GaNi6O8 (Fm-3m); r2SCAN; magnetic moment per atom: 0.0 μB/atom
α-quartz germania, vacancy–vacancy complex (V_Ge–V_O); HSE06 (remark: v_Ge–v_O can rearrange into a lower defect); metastable charge-state transition level (-2/-1) referenced to the VBM: 3.61 eV; metastable charge-state transition level (-2/-1) under the CBM: 1.86 eV
LaY2AlO (P4/mmm); r2SCAN; density of states at the Fermi energy: 0.60 per eV per atom
IrCaSr2 (Pnma); r2SCAN; n(Ir 5d) per atom summed over filled states: 8.9; Ir 5d-band center vs. E_F (occupied states): -1.75 eV
SnCs3S3 (C2/c); r²SCAN+rVV10; ΔE_hull: 0.0 meV/atom; cohesive energy (E_coh): 3.42 eV/atom; ρ_calc: 4.11 g/cm3; formation energy with SOC: -1.268 eV/atom
Bi2TaTi4 (I4/mcm); r2SCAN; density of states at the Fermi energy: 0.72 per eV per atom
amorphous Al2O3 with a crystalline Hf3YN4 metal gate, with 7 O/nm² at the interface; r2SCAN (remark: a learned potential made the glass; this method failed its lab check); effective workfunction Φ_eff: 4.693 eV
CaVF6 (P-1); r²SCAN+U; highest phonon frequency ω_max: 722 cm^-1; highest zone-center longitudinal optical phonon frequency: 722 cm^-1; phonon band center: 283 cm^-1; Debye temperature from the mean phonon frequency: 543 K; largest phonon DOS gap: 71 cm^-1; zero-point energy (ZPE): 52.7 meV/atom